Simulation summary

crystal & space group & system & method & remark & result \\
\hline
MgP4 & P21/c & Ge on P's site, site 4e at 0.4 0.61 0.1, in the growth that favours it most & r²SCAN with HSE06 band edges & - & formation energy with the Fermi level at midgap 0.69 eV \\
Ba2CuSi2O7 & P-421m & at 2 GPa & AK13 & - & total magnetic moment per atom 0.08 Bohr magnetons per atom \\
Ni5Cu2Zn2 & C2/m & - & r²SCAN & - & elastic tensor component C44 111 GPa; elastic tensor component C55 111 GPa; elastic tensor component C66 102 GPa; elastic tensor component C15 -1.2 GPa; elastic tensor component C25 -2.8 GPa; elastic tensor component C35 -0.7 GPa \\
CuBO2 & I-42d & Be replacing B & r²SCAN with HSE06 band edges & further charges may be stable; Its formation energy is below zero at every Fermi level, so either the crystal takes up this defect in bulk, or a competing phase that would limit it isn't listed & number of unpaired electrons (q = 0) 1; number of unpaired electrons (q = -1) 0.00 \\
DyCrO4 & I4122 & - & r²SCAN+U & - & effective density of states in the valence band at 300 K 6e+20 cm^-3; separation of the two highest valence bands in the VBM spin channel 0.00 eV; absolute energy difference between the majority- and minority-spin VBMs 2.10 eV \\
Mo(110) on YVO4(100) (zircon structure) & - & - & r²SCAN+rVV10 & this method failed a lab check: a work of adhesion's change between two substrates & interfacial cleavage energy 1.46 J/m^2; min(W_sep, 2γ_metal) 1.46 J/m^2; Young contact angle θ_Y 125 ° \\
(10-11) Na2Sn(OH)6 surface & R-3 & OH-terminated, with Na beneath, from the bulk band edges & HSE & - & CBM depth below vacuum 0.98 eV \\
KSmS2 & R-3m & - & r²SCAN+rVV10 & - & specific isochoric heat capacity c_v at T = 298 K 0.370 J g⁻¹ K⁻¹ \\
Zr4AgZn5 & P4/mmm & - & r²SCAN & - & CIE L* 80; a* (CIELAB colour) -2; colour coordinate b* 4; chroma C* 4 \\
ZnP2(001) [P43212] covered by KCl(100) [Fm-3m] & - & - & r²SCAN+rVV10 & - & work of separation (WoS) 0.24 J/m^2; d_min (film–substrate) 2.50 Å; dipole-induced potential shift at the interface -1.17 eV \\
GdNiSi & I41md & - & r²SCAN & - & mean atomic volume 18.4 Å3/atom \\
Mg3Si2 & P43212 & - & r²SCAN & - & bare plasma frequency ω_pl 2.99 eV; v_F,rms 4.98 ×10⁵ m/s; ρ·λ 29.7 ×10⁻¹⁶ Ω m²; minimum plasma energy ħω_p 2.81 eV; maximum plasma energy ħω_p 3.07 eV; ρλ product along the best axis 27.5 ×10⁻¹⁶ Ω m² \\